Simulation summary

tetragonal ordered Ba0.75Sr0.25B6 [#123] was studied in r2SCAN meta-GGA, where its stiffness matrix element C11 equals 406 GPa, its stiffness matrix element C12 equals 23.4 GPa, its stiffness matrix element C13 equals 23.8 GPa, its stiffness matrix element C33 equals 405 GPa, its stiffness matrix element C44 equals 104 GPa and its stiffness matrix element C66 equals 107 GPa.